Calculated properties

Formula & Space group & System & Functional & Result \\
\hline
CsScGeTe$_{3}$ & P2$_{1}$/m, No. 11 & - & r²SCAN+rVV10 & ΔE$_{hull}$ 0.0 meV per atom; cohesive energy 3.79 eV atom⁻¹; density 4.90 g/cm^3; heat of formation with spin-orbit effects included -1.024 eV atom⁻¹ \\
CsAu$_{2}$F$_{7}$ & C2/c, No. 15 & CB electrons & r²SCAN + SOC & thermopower at 900 K for a doping level of 1e+18 cm⁻³ -788 μV K⁻¹; thermopower at 900 K for a doping level of 1e+19 cm⁻³ -589 μV K⁻¹; thermopower at 900 K for a doping level of 1e+20 cm⁻³ -390 μV K⁻¹; thermopower at 900 K for a doping level of 1e+21 cm⁻³ -187 μV K⁻¹ \\
HfNF & P21/c & at 600 K & r2SCAN & phonon thermal conductivity (κ$_{ph}$) 3.5 W/(m·K); κ$_{lat}$ without phonon-isotope scattering 3.5 W/(m·K); phonon thermal conductivity κ$_{ph}$ in grains of size 100 nm 3.3 W/(m·K); thermal diffusivity α (lattice only) 1.1 mm²/s; heat capacity at constant volume (C$_{v}$) 3.11 MJ/(m³ K); heat-capacity-weighted anharmonic phonon linewidth as a percentage of frequency 5.6 \\
LaCu$_{2}$O$_{4}$ & I4$_{1}$/a, No. 88 & - & r2SCAN & ΔE$_{hull}$ 0.0 meV per atom; density 6.51 g/cm^3 \\